Calculated properties

1. zirconium molybdenum oxide ZrMo2O7 [P-1]: r2SCAN+rVV10 volume of the unit cell 470.4 Å³, number of formula units Z 4
2. ZrGeO4 [Cmmm]: rigid-ion Morse (force field) unit cell volume 132.7 Å³, number of atoms in the cell 12
3. W [Im-3m]: DFT (LDA) volume of the conventional unit cell 31.01 Å³, number of atoms in the cell 2
4. monoclinic Cu2GeS3: DFT-r2SCAN unit cell volume 438.2 Å³, number of formula units Z 4, volume per atom 18.26 Å³
5. sodium oxide Na2O [Pnma]: DFT-PBEsol cell volume 157.7 Å³, number of atoms in the cell 12
6. W2NbC2Si [Amm2]: DFT-r2SCAN unit cell volume 150.8 Å³, number of atoms in the cell 12
7. W3Cu intermetallic [P2/m]: EAM (force field) unit-cell volume 123.2 Å³, number of atoms in the cell 8, volume per atom 15.40 Å³
8. indium gallium aluminum nitride In2Ga2AlN5 [I-4m2]: PET-OMAD-S (machine-learned potential) unit cell volume (20 atoms) 254.5 Å³